DFT results

When PdF2 (P21/c) is calculated with r2SCAN shifted to the HSE06 gap, the refractive index n for 589 nm light polarised nearly normal to the b–c plane is 1.83, the refractive index at 8° from [001] at a wavelength of 589 nm is 2.06 and the b-axis refractive index at 589 nm is 2.08. We ran r2SCAN shifted to the HSE06 gap on rhombohedral BiFrO8S2 (R-3) and found that its index of refraction at 589 nm for light polarized perpendicular to the c-axis is 1.72 and its n_c(589 nm) is 1.73. We ran r2SCAN+rVV10 shifted to the HSE06 gap on monoclinic HfNaSe4V (Cm) and found that its refractive index n at 8° from [100] (λ = 589 nm) is 2.59, its refractive index at 589 nm nearly normal to the ab plane is 2.99 and its b-axis refractive index at 589 nm is 3.16. When triclinic Br6MoTl (P-1) is calculated with r2SCAN+U+rVV10 shifted to the HSE06 gap, the refractive index at 38° from [001] at a wavelength of 589 nm is 2.24, the n (λ = 589 nm, E at 52° to b) is 2.44 and the refractive index n at 22° from [100] (λ = 589 nm) is 2.55. When orthorhombic Ba3S2Te (Immm) is calculated with r2SCAN+rVV10 shifted to the HSE06 gap, the refractive index n_a at 589 nm is 2.35, the b-axis refractive index at 589 nm is 2.33 and the n_c(589 nm) is 2.35. When tetragonal Ba3Cl2Dy2O5 (I4/mmm) is calculated with r2SCAN shifted to the HSE06 gap, the index of refraction at 589 nm for light polarized perpendicular to the c-axis is 1.90 and the n_c(589 nm) is 1.91. When tetragonal CdTe (cadmium telluride) (P4_2/mnm) is calculated with r2SCAN+rVV10 shifted to the HSE06 gap, the index of refraction at 589 nm for light polarized perpendicular to the c-axis is 2.91 and the n_c(589 nm) is 2.95. Experiment gives CdTe (F-43m) a refractive index of 2.67 (below the gap). Experiment gives CdTe (zincblende, F-43m) a refractive index of 2.8 (300 K). We ran r2SCAN+U shifted to the HSE06 gap on rhombohedral F6HfNi (R-3) and found that its index of refraction at 589 nm for light polarized perpendicular to the c-axis is 1.50 and its n_c(589 nm) is 1.51. When triclinic Br4CuKLi (P-1) is calculated with r2SCAN+rVV10 shifted to the HSE06 gap, the refractive index at 51° from [001] at a wavelength of 589 nm is 1.94, the refractive index n at 43° from [100] (λ = 589 nm) is 2.20 and the refractive index at 45° from [001] at a wavelength of 589 nm is 2.86. When triclinic C11H14OS (P-1) is calculated with r2SCAN+rVV10 shifted to the HSE06 gap, the refractive index n_a at 589 nm is 1.59, the refractive index at 39° from [001] at a wavelength of 589 nm is 1.84 and the n (λ = 589 nm, E at 48° to b) is 1.95. We ran r2SCAN shifted to the HSE06 gap on K2LiAlH6 (R-3m) and found that its index of refraction at 589 nm for light polarized perpendicular to the c-axis is 1.79 and its n_c(589 nm) is 1.80. When triclinic Cl8KNp2Rb (P-1) is calculated with r2SCAN+rVV10 shifted to the HSE06 gap, the refractive index n at 26° from [100] (λ = 589 nm) is 1.73, the refractive index at 30° from [001] at a wavelength of 589 nm is 1.76 and the n (λ = 589 nm, E at 47° to b) is 1.77. We ran r2SCAN+rVV10 shifted to the HSE06 gap on tetragonal AlInTe4Zn (I-4) and found that its index of refraction at 589 nm for light polarized perpendicular to the c-axis is 3.23 and its n_c(589 nm) is 3.29. When monoclinic LaNa3Np2Se6 (C2/m) is calculated with r2SCAN+rVV10 shifted to the HSE06 gap, the refractive index along c* at a wavelength of 589 nm is 2.39, the b-axis refractive index at 589 nm is 3.21 and the refractive index n_a at 589 nm is 3.21. We ran r2SCAN+rVV10 shifted to the HSE06 gap on rhombohedral Cl3Cs (R-3m) and found that its index of refraction at 589 nm for light polarized perpendicular to the c-axis is 1.62 and its n_c(589 nm) is 2.68. We ran r2SCAN shifted to the HSE06 gap on rhombohedral CsO2Tm (R-3m) and found that its index of refraction at 589 nm for light polarized perpendicular to the c-axis is 1.96 and its n_c(589 nm) is 1.91. When rhombohedral Ag2C2CaO6 (R-3) is calculated with r2SCAN shifted to the HSE06 gap, the index of refraction at 589 nm for light polarized perpendicular to the c-axis is 1.85 and the n_c(589 nm) is 1.67. When triclinic C22H22MnN8O6S2 (P-1) is calculated with r2SCAN+rVV10 shifted to the HSE06 gap, the n (λ = 589 nm, E at 47° to b) is 1.65, the refractive index n at 37° from [100] (λ = 589 nm) is 1.73 and the refractive index at 14° from [001] at a wavelength of 589 nm is 1.78. When triclinic C8H10Br2N6O2Zn (P-1) is calculated with r2SCAN+rVV10 shifted to the HSE06 gap, the refractive index at 24° from [001] at a wavelength of 589 nm is 1.71, the n (λ = 589 nm, E at 16° to b) is 1.82 and the refractive index n at 10° from [100] (λ = 589 nm) is 1.97. We ran r2SCAN shifted to the HSE06 gap on monoclinic O7P2Pd (P2_1/c) and found that its refractive index n for 589 nm light polarised nearly normal to the b–c plane is 2.10, its b-axis refractive index at 589 nm is 2.32 and its refractive index at 10° from [001] at a wavelength of 589 nm is 2.40. We ran r2SCAN+rVV10 shifted to the HSE06 gap on monoclinic C10H6AgNO2 (C2/c) and found that its refractive index n at 52° from [100] (λ = 589 nm) is 1.63, its b-axis refractive index at 589 nm is 2.01 and its refractive index at 36° from [001] at a wavelength of 589 nm is 2.25. We ran r2SCAN+rVV10 shifted to the HSE06 gap on monoclinic C4H8Br2N4 (P2_1/c) and found that its refractive index at 55° from [001] at a wavelength of 589 nm is 1.65, its refractive index n at 23° from [100] (λ = 589 nm) is 1.79 and its b-axis refractive index at 589 nm is 1.80. When TlSrIO6 (P-31c) is calculated with r2SCAN shifted to the HSE06 gap, the index of refraction at 589 nm for light polarized perpendicular to the c-axis is 1.95 and the n_c(589 nm) is 1.85. We ran r2SCAN+rVV10 shifted to the HSE06 gap on CaSn5Te6 (C2/m) and found that its refractive index n at 31° from [100] (λ = 589 nm) is 3.96, its refractive index at 51° from [001] at a wavelength of 589 nm is 5.01 and its b-axis refractive index at 589 nm is 5.35. When monoclinic O8PdRbRu2 (C2/m) is calculated with r2SCAN shifted to the HSE06 gap, the refractive index n at 15° from [100] (λ = 589 nm) is 2.14, the b-axis refractive index at 589 nm is 3.16 and the refractive index at 27° from [001] at a wavelength of 589 nm is 2.08. When tetragonal AgCuGa2Se4 (I-4) is calculated with r2SCAN shifted to the HSE06 gap, the index of refraction at 589 nm for light polarized perpendicular to the c-axis is 3.10 and the n_c(589 nm) is 3.00. When orthorhombic BaLaNO (Pca2_1) is calculated with r2SCAN shifted to the HSE06 gap, the refractive index n_a at 589 nm is 2.35, the b-axis refractive index at 589 nm is 2.35 and the n_c(589 nm) is 2.27. When hexagonal CeBr3 (cerium bromide) (P6_3/m) is calculated with r2SCAN+U shifted to the HSE06 gap, the index of refraction at 589 nm for light polarized perpendicular to the c-axis is 1.93 and the n_c(589 nm) is 1.98. In experiments on it, the refractive index is 2.09 (at 380 nm) and the refractive index is 1.9 (single crystal, at 371 nm). We ran r2SCAN shifted to the HSE06 gap on tetragonal Al2FK4Nb11O20 (I4/mmm) and found that its index of refraction at 589 nm for light polarized perpendicular to the c-axis is 2.23 and its n_c(589 nm) is 3.76. We ran r2SCAN shifted to the HSE06 gap on NASICON-type calcium zirconium phosphate and found that its index of refraction at 589 nm for light polarized perpendicular to the c-axis is 1.67 and its n_c(589 nm) is 1.68. We ran r2SCAN shifted to the HSE06 gap on orthorhombic Na3O4Pa (Fmmm) and found that its refractive index n_a at 589 nm is 1.75, its b-axis refractive index at 589 nm is 1.86 and its n_c(589 nm) is 1.79. When triclinic ScAsO4·H2O (P-1) is calculated with r2SCAN shifted to the HSE06 gap, the n (λ = 589 nm, E at 35° to b) is 1.71, the refractive index at 17° from [001] at a wavelength of 589 nm is 1.72 and the n (λ = 589 nm, E at 55° to b) is 1.74.